Calculated properties

Compound & Symmetry & System & Functional & Unrelaxed formation energy [eV] \\
\hline
rock-salt YS & Fm$\bar{3}$m & neutral S monovacancy (V$_{S}$), μ_S at the S-rich limit & r²SCAN & 4.64 \\